Compound; Symmetry; Functional; Result
P-3m1 MgCl2(0001) on P42/nmc HfO2(101); -; r2SCAN+rVV10 with HSE06 band edges; "valence band offset ΔE_v (positive if lower in HfO2) -1.25 eV; conduction band offset ΔE_c (positive if lower in HfO2) -0.552 eV"
intermetallic Sr3CaNi; Pm-3m, #221; DFT (r2SCAN); density of states at the Fermi level 0.65 per eV per atom